Simulation summary

Task: estimate the DFT-r2SCAN result for CuNaSe4SnZn [I-4, #82].
Answer: unit cell volume 410.4 Å³, number of atoms in the cell 16 and volume per atom 25.65 Å³

Task: estimate the DFT-PBE result for Li2AuGa [F-43m].
Answer: unit cell volume 244.6 Å³ and number of formula units Z 4

Task: estimate the DFT-r2SCAN result for SrNbO3 [Pnma].
Answer: unit cell volume 261.6 Å³ and number of atoms in the cell 20

Task: estimate the r2SCAN+rVV10 result for Mo2PtS6 (molybdenum platinum sulfide) [P-3m1, #164].
Answer: conventional cell volume 166.2 Å³ and number of formula units Z 1

Q: What does PET-OMat-S (machine-learned potential) give for C3Ge3PbSi5 [Pm, #6]?
A: The volume of the unit cell is 199.2 Å³ and the number of atoms in the cell is 12.

Task: estimate the DFT-r2SCAN result for NdIrSb (neodymium iridium antimonide) [I41md, #109].
Answer: unit cell volume (12 atoms) 291.6 Å³

Task: estimate the BLYP result for CrB-type calcium monosilicide [Cmcm, #63].
Answer: unit cell volume 196.7 Å³, number of atoms in the cell 8 and volume per atom 24.59 Å³

Task: estimate the r2SCAN+rVV10 result for Li2BiInTe4 (lithium bismuth indium telluride) [I-42m, #121].
Answer: unit-cell volume 500.3 Å³ and number of formula units Z 2

Task: estimate the DFT-PBEsol result for AsCdK4P [R3m, #160].
Answer: unit-cell volume (hexagonal axes) 762.4 Å³, number of atoms in the cell 21 and volume per atom 36.31 Å³

Q: What does MEAM (force field) give for L13 CuPt3?
A: The cell volume (8 atoms) is 115.3 Å³.

Q: What does DFT-r2SCAN give for intermetallic Sc2Cu2Bi [P4/mbm, #127]?
A: The unit-cell volume (10 atoms) is 189.2 Å³.

Task: estimate the rVV10 result for SnPbS2 (tin lead sulfide) [Pm, #6].
Answer: unit cell volume 105.7 Å³, number of formula units Z 1 and volume per atom 26.41 Å³

Task: estimate the GFN1-xTB (tight binding) result for CSi3 [R3m] (remark: doubtful: it relaxed to a cell whose proportions differ from the given one's by over 8%).
Answer: cell volume (hexagonal axes) 195.2 Å³ and number of formula units Z 3

Task: estimate the SevenNet-l3i5 (machine-learned potential) result for CaRu2O6 (calcium ruthenium oxide) [P-31m, #162].
Answer: volume of the conventional unit cell (Z = 1) 117.3 Å³

Q: What does DFT-PBEsol give for CaO6SeZr [P312, #149]?
A: The unit-cell volume is 115.6 Å³ and the number of atoms in the cell is 9.

Task: estimate the DFT-r2SCAN result for zinc monoxide [P63mc, #186].
Answer: cell volume (Z = 4) 94.80 Å³ and volume per atom 11.85 Å³